Simulation summary

| Crystal | Space group | System | Method | Remark | Result |
|---|---|---|---|---|---|
| trigonal Sr6Rh2Pt | #162 | - | r2SCAN | - | ε1 at 633 nm -3.5; imaginary part of the dielectric constant at a wavelength of 633 nm 9.7 |
| WO2F2 | Cmcm | - | r²SCAN+rVV10 | - | convex hull distance ΔE_hull 0.0 meV per atom; crystal binding energy relative to isolated atoms 5.81 eV/atom; ρ 6.78 g/cm3; spin-orbit-corrected formation energy per atom -2.628 eV/atom |
| LaY3Se6 | P21/m | (001) surface, ending in Se over YSe, from the bulk band edges | r²SCAN+rVV10 | - | E_vac − E_CBM 3.95 eV |
| monoclinic RuHCl6 | #12 | - | r²SCAN+rVV10 | - | separation of the two highest valence bands in the VBM spin channel 0.12 eV |
| orthorhombic WMoRu2 | #47 | - | PBEsol | - | atomic volume 14.4 Å^3/atom |
| niocalite Ca7NbSi4O17F | - | - | r2SCAN | - | number of electrons in occupied 2p states per F atom 5.8; band center ε_2p − E_VBM of occupied F states -3.64 eV |
| monoclinic TlCuRuCl6 | #4 | - | r²SCAN+rVV10 | - | me* (2° from [101]) 8.6 mₑ; electron effective mass along b 13 mₑ; me* (2° from [10−1]) 45 mₑ |
| AgNpO2(SeO3) | P-1 | - | r2SCAN | - | bulk modulus K 61 GPa |
| rhombohedral HfTiNi2Si2 | #160 | - | HSE06 | - | computed Eg^dir 1.518 eV; directionally averaged hole effective mass (harmonic mean) 0.677 mₑ |
| orthorhombic Sc11Pt4Al9 | #65 | - | r2SCAN | - | ⟨q_Bader⟩(Sc) 1.45 e; ⟨q_Bader⟩(Pt) -2.54 e; ⟨q_Bader⟩(Al) -0.65 e |
| monoclinic InGeSb | #8 | on the lattice of InSnSb | TM | - | DOS near EF (about ±0.4 eV) 0.487 states/eV per atom |
| hexagonal FeGa2Al6 | #189 | - | r2SCAN | - | bulk modulus K 89 GPa |
| monoclinic Ag2ICl4 | #12 | - | r²SCAN+D4 | - | atomic volume 28.2 Å^3/atom |
| orthorhombic Y2AgZn3 | #69 | - | r2SCAN | - | position of the reflectivity dip 410 nm; reflectance at the dip minimum 30 % |
| Li2HgSiSe4 | I-42m | - | r²SCANh | - | computed minimum vertical gap between the valence and conduction bands 2.33 eV; computed SOC-corrected band gap 2.19 eV; ρ 4.85 g/cm3; E_hull (compound itself excluded from the hull) -14 meV per atom |
| tetragonal Ti2FePtSb2 | #122 | N replacing Sb | r²SCAN with HSE06 band edges | - | unpaired electron count at charge +2 0.00; unpaired electron count at charge +1 3; unpaired electron count at charge 0 2; unpaired electron count at charge -2 0.00 |
| tetragonal CaPdCuGe2 | #119 | - | r2SCAN | - | imaginary part of the dielectric constant due to interband transitions at 3 eV 12; imaginary part of the dielectric constant due to interband transitions at 5 eV 6.6 |
| trigonal MnCo3Ge2 | #164 | - | r²SCAN, Reuss's bound at 300 K | - | Reuss bulk modulus KR at 300 K (r2SCAN) 176.0 GPa |
| tetragonal Hf4NiIr | #97 | - | r2SCAN | - | shortest Ni–Ir distance 2.73 Å; shortest Hf–Ni distance 2.75 Å |
| tetragonal NiAu6Zn | #123 | - | r2SCAN | - | Au–Au nearest-neighbor distance 2.82 Å; shortest Ni–Au distance 2.83 Å; shortest Au–Zn distance 2.85 Å |
| BaAgSn | Imm2 | - | PET-OMat-S (machine-learned potential) | - | Hill-averaged shear modulus GH 20.32 GPa; Young's modulus (Voigt–Reuss–Hill average) 51.23 GPa; Poisson's ratio νH in the Hill approximation 0.261; isotropic aggregate VP 3.110 km/s; polycrystalline transverse sound velocity 1.770 km/s; Debye temperature ΘD from the average sound velocity 186.3 K |
| Mg3(BO3)F3 | P63/m | Pm on Mg's site, in the growth that favours it most | r²SCAN with HSE06 band edges | further charges may be stable | formation energy for EF in the middle of the band gap 0.92 eV |
| monoclinic copper difluoride | #14 | - | GW (G₀W₀@r²SCAN) | - | QP weight at the VBM 0.64; CBM quasiparticle weight Z 0.62 |
| orthorhombic BaSr2FeO5 | #71 | (013) face, terminated by half a plane of FeO over O | r2SCAN | - | outward relaxation of surface O atoms relative to the slab center -0.06 Å; outward relaxation of surface Fe atoms relative to the slab center -0.33 Å |